Task: estimate the r2SCAN+U result for LaMnF6 (Cmcm).
Answer: cell volume V 452.2 Å³, number of formula units Z 4 and volume per atom 14.13 Å³

Q: What does r2SCAN+rVV10 give for WRe2Ni2 (Cmcm)?
A: The unit cell volume is 262.2 Å³, the number of atoms in the cell is 20 and the volume per atom is 13.11 Å³.

Task: estimate the BEEF-vdW result for LaPdRh3Hg (R3m).
Answer: unit-cell volume (hexagonal axes) 339.6 Å³ and number of formula units Z 3

Task: estimate the r2SCAN result for CaGd3Cd12 (P-6m2).
Answer: unit-cell volume 380.5 Å³ and number of formula units Z 1

Task: estimate the PET-OMat-S (machine-learned potential) result for Cd2HgZnTe4 (Cm).
Answer: cell volume V (16 atoms) 555.0 Å³ and volume per atom 34.69 Å³

Q: What does PBEsol give for MnFe2Si (Fm-3m)?
A: The unit-cell volume is 168.3 Å³ and the number of formula units Z is 4.

Task: estimate the r2SCAN result for C15 YNi2.
Answer: cell volume V 361.6 Å³ and number of formula units Z 8

Task: estimate the PBE+U result for Sc4Ni3O6F6 (I-43m).
Answer: unit cell volume 531.6 Å³ and number of atoms in the cell 38

Task: estimate the r2SCAN+U result for Mo2O5 (molybdenum pentoxide) (P4/n).
Answer: volume of the conventional unit cell 191.2 Å³ and number of atoms in the cell 14

Task: estimate the SevenNet-l3i5 (machine-learned potential) result for SrAuSb (P-6m2).
Answer: cell volume V (3 atoms) 88.52 Å³

Task: estimate the r2SCAN result for B4P2AsSb (P3m1).
Answer: conventional cell volume (Z = 1) 109.7 Å³ and volume per atom 13.71 Å³

Q: What does r2SCAN give for La2AgC2 (C2/c)?
A: The volume of the conventional unit cell is 443.8 Å³, the number of atoms in the cell is 20 and the volume per atom is 22.19 Å³.

Task: estimate the LAK result for ScIrGa (P-6m2).
Answer: unit cell volume (Z = 1) 51.85 Å³ and volume per atom 17.28 Å³

Task: estimate the r2SCAN+D3(BJ) result for S (sulfur) (P2_1/c).
Answer: conventional cell volume (36 atoms) 905.9 Å³

Task: estimate the PET-OMat-S (machine-learned potential) result for Sc3Zr (P4/mmm).
Answer: unit cell volume 96.54 Å³, number of atoms in the cell 4 and volume per atom 24.13 Å³

Q: What does r2SCAN+D3(BJ) give for C8H6S2 (P21/c)?
A: The volume of the conventional unit cell (32 atoms) is 365.9 Å³.

Q: What does PBE give for Li3ZnSn (R3m)?
A: The unit-cell volume (hexagonal axes, Z = 3) is 254.7 Å³.

Task: estimate the PET-MAD-S 1.6 (machine-learned potential) result for Mg3Bi2 (magnesium bismuthide) (R-3c).
Answer: unit cell volume (hexagonal axes) 868.9 Å³, number of atoms in the cell 30 and volume per atom 28.96 Å³

Q: What does SevenNet-l3i5 (machine-learned potential) give for TaVN2 (P-6m2)?
A: The cell volume V is 39.95 Å³ and the number of atoms in the cell is 4.

Task: estimate the r2SCAN result for TiFeCoSn (F-43m).
Answer: unit cell volume 224.6 Å³ and number of formula units Z 4

Task: estimate the r2SCAN+rVV10 result for Tl2Pt3S4 (P2/m).
Answer: cell volume V 382.3 Å³ and number of atoms in the cell 18

Q: What does r2SCAN give for Ti2Ta4VCr11 (P3m1)?
A: The cell volume (18 atoms) is 245.0 Å³ and the volume per atom is 13.61 Å³.

Task: estimate the HSE06 result for HfBe2C2 (P-3m1).
Answer: cell volume V 45.70 Å³, number of formula units Z 1 and volume per atom 9.140 Å³

Task: estimate the PBE+U result for SnO2 (tin dioxide) (P3_221).
Answer: unit cell volume (9 atoms) 160.1 Å³

Q: What does r2SCAN give for HfPd2Au3 (P4/mmm)?
A: The volume of the unit cell (Z = 2) is 202.9 Å³.

Task: estimate the r2SCAN+rVV10 result for RbNbO3 (Pm-3m).
Answer: volume of the conventional unit cell (5 atoms) 65.45 Å³

Task: estimate the PBEsol result for Mg3La4Ge (P4/mmm).
Answer: unit cell volume 229.1 Å³ and number of formula units Z 1

Task: estimate the r2SCAN result for Ag14ZnSb (Amm2).
Answer: volume of the conventional unit cell (32 atoms) 564.2 Å³

Q: What does rev-vdW-DF2 give for LuPd3 (Pm-3m)?
A: The unit cell volume (4 atoms) is 66.63 Å³ and the volume per atom is 16.66 Å³.

Q: What does r2SCAN give for CaSiO3 (calcium metasilicate) (Cmcm)?
A: The unit cell volume (20 atoms) is 186.9 Å³.

Q: What does r2SCAN give for Sr2CaF6 (Immm)?
A: The unit cell volume (18 atoms) is 274.3 Å³ and the volume per atom is 15.24 Å³.

Q: What does r2SCAN+rVV10 give for CsK5Te3 (P3m1)?
A: The unit cell volume (Z = 1) is 424.1 Å³ and the volume per atom is 47.12 Å³.